DFT results

KCaScF<sub>6</sub> in Imma, spin-paired calculation / r²SCAN / atomic volume 19.6 Å³ per atom